First-principles data

spin-polarised G₀W₀@HSE06 predicts that In3VO6 (space group R-3) (start: HSE06) has an E(lowest unoccupied d) − E_CBM (G₀W₀/HSE06) of 1.39 eV.